Simulation summary

| compound | symmetry | functional | remark | formation enthalpy [eV atom⁻¹] | expt. |
|---|---|---|---|---|---|
| perovskite KUO₃ | - | SevenNet-l3i5 (machine-learned potential) | - | -2.92 | formation enthalpy -1522.9 kJ/mol (powder, 298.15 K, solution calorimetry) |
| K2NaLaBr6 | P21/c | r2SCAN+rVV10 | - | -2.06 | - |
| monoclinic LiSr₅GdMg₅O₁₂ | P2₁/m | HSEsol | - | -2.81 | - |
| monoclinic Ge₃Si₃N₈ | C2 | r2SCAN | doubtful: two programs disagree under PBEsol | -0.69 | - |